Calculated properties

Ta₂Co₃Rh₃ (space group Pmmm); r²SCAN; states at the Fermi level per eV per atom of its element (Ta 5d) 0.20; states at the Fermi level per eV per atom of its element (Co 3d) 0.86; states at the Fermi level per eV per atom of its element (Rh 4d) 0.29
strontium stannate/Sr0.5Ba0.5HfO3 interface grown on Sr0.5Ba0.5HfO3(001); a dielectric-dependent hybrid + spin-orbit coupling (remark: this method failed a lab check: barrier for electrons); electron barrier from the first layer into the second 2.214 eV
La₃Bi₂Te (space group Immm); r²SCAN; volume 36.0 Å³/atom
Zr₇O₁₁N₂ (space group P1); r²SCAN; mean Bader charge (Zr) 2.63 e; mean Bader charge (O) -1.36 e; mean Bader charge (N) -1.73 e